Simulation summary

tetragonal VAsO4 [I41md, tetragonal]
functional: r2SCAN+U
formation energy: -1.90 eV atom⁻¹

TiSiO4 [Cmmm], -0.8% biaxial strain in the (010) plane
functional: DFT (PBE)
energy relative to the unstrained structure: 3.023 meV atom⁻¹
⟨σ_∥⟩ (tension positive): -6.061 GPa

monoclinic ordered Mg0.75Zn0.25Se [Pm, monoclinic]
functional: HSEsol
magnetic moment per atom: 0.00 μB per atom

ZnTe, -0.5% biaxial strain parallel to (001)
functional: WC
hole eff. mass (directional harmonic avg.): 0.180 mₑ
experiment: unstrained ZnTe (zinc blende, F-43m): hole mass = 0.6 m_e (single value)